First-principles data

DFT-PBE gives CuSeS [Pca2$_1$] a unit cell volume (12 atoms) of 217.2 Å³ and a volume per atom of 18.10 Å³.
DFT (LDA) predicts that ZnCdAl2As2O2 [P21] has a conventional cell volume of 271.6 Å³ and a number of formula units Z of 2.